Formula & Space group & Functional & Result \\
\hline
MgFeRhO₄ & #91 & r²SCAN+U & field gradient Vzz (Mg) 0.167 ×10²¹ V/m²; field gradient's asymmetry (Mg) 0.90; quadrupole coupling size (Mg) 0.806 MHz; highest NQR line (Mg) 0.216 MHz; field gradient Vzz (Fe) -0.36 ×10²¹ V/m²; field gradient's asymmetry (Fe) 0.74 \\
Y₂ZnAl₂ & #12 & DFT (r2SCAN) & field gradient Vzz (Zn) 3.38 ×10²¹ V/m²; field gradient's asymmetry (Zn) 0.41; quadrupole coupling size (Zn) 9.96 MHz; highest NQR line (Zn) 2.90 MHz \\
Fe2Al & C2/m & DFT (r2SCAN) & field gradient Vzz (Al) -1.24 ×10²¹ V/m²; field gradient's asymmetry (Al) 0.02; quadrupole coupling size (Al) 4.40 MHz; highest NQR line (Al) 1.32 MHz \\
Y2Pd2In & C2/c & DFT (r2SCAN) & field gradient Vzz (Y) 3.64 ×10²¹ V/m²; field gradient's asymmetry (Y) 0.25; field gradient Vzz (Pd) 14.0 ×10²¹ V/m²; field gradient's asymmetry (Pd) 0.08; quadrupole coupling size (Pd) 224 MHz; highest NQR line (Pd) 67.1 MHz \\
Hf(HPO₃)₂ & #147 & r²SCAN+rVV10 & field gradient Vzz (Hf) 6.73 ×10²¹ V/m²; field gradient's asymmetry (Hf) 0.00; quadrupole coupling size (Hf) 549 MHz; highest NQR line (Hf) 118 MHz; field gradient Vzz (H) 1.73 ×10²¹ V/m²; field gradient's asymmetry (H) 0.00 \\
Sc₃Ni₈Cu & #160 & DFT (r2SCAN) & field gradient Vzz (Cu) -0.01 ×10²¹ V/m² \\
Ti₂PtCu & #11 & DFT (r2SCAN) & field gradient Vzz (Cu) 0.31 ×10²¹ V/m²; field gradient's asymmetry (Cu) 0.04; quadrupole coupling size (Cu) 1.66 MHz; highest NQR line (Cu) 0.829 MHz \\
ScHfZrCu & P4mm & DFT (r2SCAN) & field gradient Vzz (Sc) -1.40 ×10²¹ V/m²; field gradient's asymmetry (Sc) 0.00; quadrupole coupling size (Sc) 7.42 MHz; highest NQR line (Sc) 1.59 MHz; field gradient Vzz (Hf) 3.64 ×10²¹ V/m²; field gradient's asymmetry (Hf) 0.00 \\
TlMoH₂Br₈ & #2 & r²SCAN+U+rVV10 & field gradient Vzz (H) 1.59 ×10²¹ V/m²; field gradient's asymmetry (H) 0.03; quadrupole coupling size (H) 0.110 MHz; highest NQR line (H) 0.083 MHz \\
La2YNi & Cmcm & DFT (r2SCAN) & field gradient Vzz (La) -4.31 ×10²¹ V/m²; field gradient's asymmetry (La) 0.62; quadrupole coupling size (La) 21.4 MHz; highest NQR line (La) 4.41 MHz; field gradient Vzz (Y) 5.18 ×10²¹ V/m²; field gradient's asymmetry (Y) 0.22 \\
Zr3Rh2PdZnIn2 & Amm2 & DFT (r2SCAN) & field gradient Vzz (Rh) 13.9 ×10²¹ V/m²; field gradient's asymmetry (Rh) 0.36; field gradient Vzz (Pd) 5.10 ×10²¹ V/m²; field gradient's asymmetry (Pd) 0.44; quadrupole coupling size (Pd) 81.4 MHz; highest NQR line (Pd) 23.6 MHz \\
YNi₄Sb₂ & #136 & DFT (r2SCAN) & field gradient Vzz (Y) 2.65 ×10²¹ V/m²; field gradient's asymmetry (Y) 0.29; field gradient Vzz (Ni) -1.26 ×10²¹ V/m²; field gradient's asymmetry (Ni) 0.30; quadrupole coupling size (Ni) 4.93 MHz; highest NQR line (Ni) 2.50 MHz \\